First-principles data

At the r2SCAN meta-GGA level, tetragonal Y-Cu-Au-Al compound Y2CuAuAl6 (P4mm) shows an energy width ΔE of the hyperbolic window of 0.00 eV and an average interband contribution to Im(ε) in the 800–2500 nm range of 37.
At the r²SCAN+rVV10 level, orthorhombic Cl6 Na1 O2 Re2 (Immm) shows an energy width ΔE of the hyperbolic window of 2.02 eV and an average interband contribution to Im(ε) in the 800–2500 nm range of 1.0.
At the r2SCAN meta-GGA level, tetragonal Au4 Bi1 Ge3 Sr2 (P-4m2) shows an energy width ΔE of the hyperbolic window of 0.00 eV and an average interband contribution to Im(ε) in the 800–2500 nm range of 33.
According to r2SCAN meta-GGA, Hf3Ni2Au3 (P-62m) has an energy width ΔE of the hyperbolic window of 0.00 eV and an average interband contribution to Im(ε) in the 800–2500 nm range of 40.
At the r2SCAN meta-GGA level, orthorhombic nickel aluminum boride Ni12AlB5 (Immm) shows an energy width ΔE of the hyperbolic window of 0.00 eV and an average interband contribution to Im(ε) in the 800–2500 nm range of 57.
According to r2SCAN meta-GGA, monoclinic Sr-Ga-Al compound Sr2Ga2Al (C2/m) has an energy width ΔE of the hyperbolic window of 0.00 eV and an average interband contribution to Im(ε) in the 800–2500 nm range of 24.
At the r2SCAN meta-GGA level, NiRh2ZnC (P4/mmm) shows an energy width ΔE of the hyperbolic window of 0.00 eV and an average interband contribution to Im(ε) in the 800–2500 nm range of 44.
According to r²SCAN+rVV10, tetragonal Ba-Mg-Zn-Bi compound Ba2MgZnBi4 (I-4m2) has an energy width ΔE of the hyperbolic window of 1.15 eV and an average interband contribution to Im(ε) in the 800–2500 nm range of 4.5.